BaMgCu2Al2 (P-3m1)
functional: PET-MAD-S 1.6 (machine-learned potential)
elastic constant C44: 21.24 GPa
Poisson's ratio (Hill average): 0.258
longitudinal speed of sound in a polycrystal: 4.692 km/s
transverse speed of sound in a polycrystal: 2.679 km/s
elastic Debye temperature: 319.4 K